CuPtO4 (copper platinum oxide) (space group P21/c, no. 14) / r2SCAN+U / E above hull 112 meV atom⁻¹ / D(E_F) 0.19 per eV per atom / band value of the electronic specific heat coefficient 2.76 mJ/(mol K²) / calculated density 8.67 g/cc / formation enthalpy with spin-orbit coupling -0.539 eV per atom
Fe6BGe2 (space group P-62m) / PBEsol+DMFT / γ 252.00 mJ/(mol K²)
Sr2MgAu4Al3 (space group P-4m2) / r2SCAN / E above hull 12 meV atom⁻¹ / cohesive energy per atom 3.66 eV per atom / D(E_F) 0.54 per eV per atom / band value of the electronic specific heat coefficient 12.7 mJ/(mol K²) / calculated density 8.11 g/cc / formation enthalpy with spin-orbit coupling -0.704 eV per atom
TiTa3N6 (titanium tantalum nitride) (space group C2, no. 5) / PET-MAD, harmonic, at constant volume, on a structure that the potential relaxed and DFT didn't / harmonic heat capacity at 298 K by a learned potential 191 J/(mol K)